Calculated properties

V4CrFe (P4/mmm) was studied in r2SCAN, where its unit cell volume equals 73.44 Å³ and its number of atoms in the cell equals 6. InAl3P2SbAs (Amm2) was studied in LDA, where its unit cell volume equals 377.8 Å³ and its number of atoms in the cell equals 16. TlMg4In7S16 (P2/m) was studied in r2SCAN, where its unit cell volume (Z = 1) equals 628.0 Å³. β-HfNBr (R-3m) was studied in optB86b-vdW, where its unit cell volume (hexagonal axes) equals 331.9 Å³ and its number of formula units Z equals 6. BaLuFe4O7 (P21) was studied in r2SCAN+U, where its unit cell volume (Z = 2) equals 355.2 Å³ and its volume per atom equals 13.66 Å³. Within HSE06, Ba4Pd (Pm-3m) is found to have a unit cell volume of 272.5 Å³, a number of atoms in the cell of 5 and a volume per atom of 54.51 Å³. FeNiCu2 (P4mm) was studied in PBEsol, where its unit cell volume equals 44.14 Å³ and its number of atoms in the cell equals 4. ScAlN2 (P-6m2) was studied in RPBE, where its unit cell volume (4 atoms) equals 48.18 Å³ and its volume per atom equals 12.04 Å³.